Calculated properties

Q: What does r2SCAN give for Ir19Al18Si24 (I4/mmm)?
A: The total magnetic moment per formula unit is 0.00 μB.

Task: estimate the vdW-DF-cx result for inverse Heusler Mn2CoGe (F-43m).
Answer: net moment 2.98 μB/formula unit

Task: estimate the r2SCAN result for Al7Mg5O16 (P2/m).
Answer: magnetic moment 1.00 μB per formula unit

Task: estimate the r²SCAN+rVV10 result for BiCaO2Br (C2/m).
Answer: total magnetic moment 0.00 μB/formula unit

Task: estimate the r2SCAN result for Cs6MgTl6Sn6 (R-3).
Answer: net magnetic moment 0.00 μB per formula unit

Q: What does r2SCAN give for Al3ZnCu6 (P3m1)?
A: The total spin moment is 0.00 μB/formula unit.

Task: estimate the r2SCAN result for BeAg2SiO4 (Pca21).
Answer: net magnetic moment 0.00 μB/formula unit

Task: estimate the r2SCAN result for Ni5Al6O14 (P2/m).
Answer: total spin moment 0.00 μB/formula unit

Q: What does r2SCAN give for CaThGe3O9 (R-3)?
A: The magnetic moment per formula unit is 0.00 μB.

Q: What does r²SCAN+rVV10 give for AuLuS2 (R-3m)?
A: The total magnetic moment is 0.00 μB/formula unit.

Q: What does rev-vdW-DF2 give for Bi2PTe3Br3 (P31m)?
A: The magnetic moment per formula unit is 0.00 μB.

Q: What does PBE give for RhFeSc (Imma) (remark: another spin order may be lower)?
A: The total magnetic moment is 2.07 μB per formula unit.